Calculated properties

Compound  Space group  Functional  Result
double perovskite Ca3ReO6  -  r2SCAN  energy above the ground-state hull 6 meV per atom; crystal binding energy relative to isolated atoms 5.84 eV per atom; mass per unit volume 5.23 g/cc; formation energy with SOC -2.750 eV per atom
Ca2LaAg2Al7  R-3m, no. 166  r2SCAN  Al 3p PDOS per atom integrated over occupied states 2.5; band center ε_3p − EF of occupied Al states -2.98 eV
C15H17NO5S2  P21, no. 4  r2SCAN+rVV10  shortest C–S bond length 1.80 angstrom
PdPtBr6  P-31m, no. 162  r2SCAN+rVV10  formation energy -0.31 eV per atom